Computed values

crystal & space group & functional & energy separation ΔE to the next valence band [eV] \\
\hline
Ta2O3(TeO3)2 & P21/c & r2SCAN & 0.00 \\
HgZr2I4 & #12 & r2SCAN+rVV10 & 0.28 \\
FrTl2Cl3 & #139 & r2SCAN+rVV10 & 0.29 \\
LiCu3TiSe4 & #215 & r2SCAN & 0.00 \\
C13H16O2 & P21 & r2SCAN+rVV10 & 0.00 \\
C19H13N & #15 & r2SCAN+rVV10 & 0.00 \\
RbScTe2 & #194 & r2SCAN+rVV10 & 0.00 \\
Mg2ZnAs2 & #72 & r2SCAN & 0.25 \\
ScNb3(PO4)6 & R3 & r2SCAN & 0.00 \\
Cs4AuBr2Cl & #10 & r2SCAN+rVV10 & 0.91 \\
NaTm(SO4)2 & #11 & r2SCAN & 0.00 \\
Ag2Zr(SeO3)2F2 & Cmce & r2SCAN & 0.08 \\
In7RhGeO8 & F-43m & r2SCAN & 0.00 \\
NaPdPS4 & #140 & r2SCAN & 0.44 \\
WMo2Te6 & P3m1 & r2SCAN+rVV10 & 0.08 \\
CsRbCO3 & #15 & r2SCAN & 0.00 \\